With r2SCAN, we obtain for cubic YbZn13 in Fm-3c a formation energy per atom of -0.19 eV per atom.
With LDA, we obtain for triclinic Ba8Cu3Au3Zn2 in P1 (remark: doubtful: it includes the strain energy of another functional's geometry) a formation energy per atom of -0.15 eV per atom.
With r2SCAN+U, we obtain for monoclinic K2Li2NpO4 in C2/m a formation energy per atom of -2.41 eV per atom.
With WC, we obtain for cubic CdScRhPt in F-43m a formation energy per atom of -0.74 eV per atom.
Calculations on orthorhombic CsTlAg2Br4 in I222 with SOGGA yield a formation energy per atom of -0.84 eV per atom.
Calculations on orthorhombic BaSr2O3 in Immm with MACE-MPA-0 (machine-learned potential) yield a formation energy per atom of -2.62 eV per atom.
With r2SCAN+U, we obtain for SrMnF5 in C2/c a formation energy per atom of -3.42 eV per atom.
Calculations on Zn3In2S6 in R3 with r2SCAN+rVV10 yield a formation energy per atom of -0.85 eV per atom.
With r2SCAN, we obtain for monoclinic Sr2GeO2S2 in C2/m a formation energy per atom of -2.08 eV per atom.
With r2SCAN+rVV10, we obtain for monoclinic Cs4AuHF2 in P2/m a formation energy per atom of -1.55 eV per atom.
Calculations on MgAgZn2Te4 in Ama2 with r2SCAN yield a formation energy per atom of -0.50 eV per atom.
Calculations on hexagonal Sr2Pt7In12 in P-6 with r2SCAN yield a formation energy per atom of -0.67 eV per atom.
With r2SCAN+U, we obtain for monoclinic Cs3Sr2UO6 in C2/m a formation energy per atom of -2.72 eV per atom.
With r2SCAN, we obtain for hexagonal Zr3NiGa2Al3 in P-62m a formation energy per atom of -0.70 eV per atom.
Calculations on Mg3Zn3S4Se2 in P4mm with r2SCAN+SOC (remark: doubtful: it includes the strain energy of another functional's geometry) yield a formation energy per atom of -1.09 eV per atom.
Calculations on tetragonal Y2Cu2In in P4/mbm with PBEsol yield a formation energy per atom of -0.41 eV per atom.